Computed values

PET-OMAD-S (machine-learned potential) run on ordered Mg₀.₂₅Zn₀.₇₅O in Cm finished: unit cell volume (16 atoms) = 189.4 Å³
PBE+D3 run on Cd₂SSe in P3m1 finished: unit cell volume = 324.3 Å³, number of formula units Z = 3
r2SCAN run on Zr₂CO in R3̄m finished: unit cell volume (hexagonal axes, Z = 3) = 151.7 Å³
r²SCAN+U run on rubidium copper fluoride Rb₂CuF₄ in Cmce finished: unit cell volume = 476.8 Å³, number of formula units Z = 4
r²SCAN+rVV10 run on Rh₂Ni₄In₂BC in I4/mmm finished: unit cell volume (20 atoms) = 244.1 Å³
r2SCAN run on ScSI in Pmmn finished: unit cell volume = 186.8 Å³, number of atoms in the cell = 6, volume per atom = 31.14 Å³
PBEsol run on NaMnTiF6 in P312 finished: unit cell volume (Z = 1) = 122.9 Å³
r2SCAN run on Ca2Pd3Zn in R-3m finished: unit cell volume (hexagonal axes) = 335.6 Å³, number of formula units Z = 3, volume per atom = 18.64 Å³
PET-OMAD-S+D3(BJ) (machine-learned potential) run on calcium gallium sulfide Ca₂Ga₂S₅ in P3̄m1 finished: unit cell volume = 191.8 Å³, number of atoms in the cell = 9, volume per atom = 21.32 Å³
r²SCAN+U run on KNi₃(PO₄)(P₂O₇) in P2₁/c finished: unit cell volume = 808.6 Å³, number of atoms in the cell = 72, volume per atom = 11.23 Å³
rVV10 run on W₇Nb intermetallic in P4̄m2 finished: unit cell volume = 136.0 Å³, number of formula units Z = 1, volume per atom = 16.99 Å³
r²SCAN+D3(BJ) run on AgPO2 in Pm finished: unit cell volume = 59.87 Å³, number of atoms in the cell = 4
r2SCAN run on strontium gallium silicide SrGa₂Si₄ in Cmc2₁ finished: unit cell volume (Z = 4) = 577.9 Å³
r2SCAN run on ZrSiC2 in P63mc finished: unit cell volume (8 atoms) = 106.5 Å³
rev-vdW-DF2 run on Hg6S3Se2Te in P3m1 finished: unit cell volume = 356.2 Å³, number of atoms in the cell = 12
r2SCAN run on L12 LaPb3 in Pm-3m finished: unit cell volume = 121.1 Å³, number of atoms in the cell = 4
r²SCAN+D3(BJ) run on Hf₂Sn₂S₅Se₃ in Pm finished: unit cell volume = 288.9 Å³, number of formula units Z = 1, volume per atom = 24.07 Å³
r2SCAN run on LaPtGe₂As in I4mm finished: unit cell volume (10 atoms) = 205.3 Å³
r²SCAN+rVV10 run on tantalum sulfide Ta₁₄S₂₉ in P1 finished: unit cell volume (43 atoms) = 884.5 Å³
r2SCAN run on VWCrMn intermetallic in F4̄3m finished: unit cell volume = 206.6 Å³, number of atoms in the cell = 16, volume per atom = 12.91 Å³
PBE+D3 run on lanthanum gallium oxide LaGaO₃ in Imma finished: unit cell volume = 242.4 Å³, number of atoms in the cell = 20
PBEsol run on Mg2Ni2Si3 in C2/m finished: unit cell volume = 194.4 Å³, number of formula units Z = 2
PET-OMat-S (machine-learned potential) run on Ti₂IrCo₂Al intermetallic in Amm2 finished: unit cell volume (Z = 2) = 162.7 Å³
r²SCAN+rVV10 run on AuCu3-type LuPt₃ finished: unit cell volume = 65.64 Å³, number of formula units Z = 1, volume per atom = 16.41 Å³